DFT results

compound	symmetry	method	ideal switching field [MV/cm]
KBiTi2O6	I4mm	a switching path (energies and Berry phases in r2SCAN+rVV10)	15.9